compound & space group & system & functional & result \\
\hline
TaV2Rh & Ama2 & - & r2SCAN meta-GGA & electronic DOS at the Fermi energy 0.51 per eV per atom \\
Al3Ni3RuTi & Amm2 & uniaxial [100] strain of +0.8% & SevenNet-l3i5 (machine-learned potential) & atomic volume 12.9 Å³ per atom \\
Ba2CrO4 & P21/c & (010) surface, ending in half a plane of Ba2O2 over Ba, pattern: 1 of 2 that end so, from the bulk band edges & r²SCAN+U & surface IP 2.41 eV \\
perovskite InLaO3 & - & La-on-In antisite (La_In) & r²SCAN with HSE06 band edges & zero-phonon energy for electron capture at a centre of charge +1 3.81 eV; lattice relaxation energy for electron capture by the +1 charge state 1.09 eV; mean phonon energy E_ph for capture of an electron by the +1 charge state 49 meV; Huang–Rhys factor (lower bound) for electron capture in the +1 charge state 22.2; classical energy barrier to non-radiative electron capture by the defect in charge state +1 1.70 eV; luminescence band maximum for radiative capture of an electron by the defect with charge +1 2.72 eV \\